First-principles data

When orthorhombic La4Te2S3 (space group No. 64) is calculated with r²SCAN+rVV10, the number of electrons in occupied 5d states per La atom is 2.0, the number of electrons in occupied 4f states per La atom is 0.2, the centroid of the occupied La 4f PDOS (EF = 0) is -2.84 eV, the number of electrons in occupied 5s states per Te atom is 1.7, the centroid of the occupied Te 5s PDOS (EF = 0) is -11.80 eV and the number of electrons in occupied 5p states per Te atom is 4.4. We ran r2SCAN on orthorhombic Zn2MgSr6 (space group No. 71) and found that its number of electrons in occupied 3d states per Zn atom is 10 and its centroid of the occupied Zn 3d PDOS (EF = 0) is -7.24 eV. We ran r2SCAN on orthorhombic AlCr3 (space group No. 71) and found that its number of electrons in occupied 3d states per Cr atom is 5.1, its mean energy of the filled chromium 3d states measured from the valence band edge is -2.41 eV, its number of electrons in occupied 3p states per Al atom is 2.5 and its mean energy of the filled aluminum 3p states measured from the valence band edge is -3.44 eV. When monoclinic Ga3MnSc3 (space group No. 12) is calculated with r2SCAN, the number of electrons in occupied 4p states per Ga atom is 2.7 and the centroid of the occupied Ga 4p PDOS (EF = 0) is -2.17 eV. When rhombohedral Bi2(SO4)3 (bismuth(III) sulfate) (space group No. 167) is calculated with r2SCAN, the number of electrons in occupied 2p states per O atom is 4.9 and the mean energy of the filled oxygen 2p states measured from the valence band edge is -3.12 eV. We ran r²SCAN+rVV10 on orthorhombic InSrRbTe3 (space group No. 63) and found that its number of electrons in occupied 4p states per Rb atom is 6.0, its mean energy of the filled rubidium 4p states measured from the valence band edge is -11.01 eV, its number of electrons in occupied 5s states per In atom is 1.1, its mean energy of the filled indium 5s states measured from the valence band edge is -5.78 eV, its number of electrons in occupied 5p states per In atom is 1.9 and its number of electrons in occupied 5s states per Te atom is 1.8. When tetragonal Mn2YBaS5 (space group No. 123) is calculated with r2SCAN, the number of electrons in occupied 5p states per Ba atom is 6.0, the centroid of the occupied Ba 5p PDOS (EF = 0) is -13.44 eV, the number of electrons in occupied 4d states per Y atom is 1.7, the number of electrons in occupied 3d states per Mn atom is 5.3, the centroid of the occupied Mn 3d PDOS (EF = 0) is -3.24 eV and the number of electrons in occupied 3p states per S atom is 5.0. When orthorhombic RhBa2Sb (space group No. 38) is calculated with r²SCAN+rVV10, the number of electrons in occupied 5p states per Sb atom is 4.4 and the centroid of the occupied Sb 5p PDOS (EF = 0) is -2.60 eV.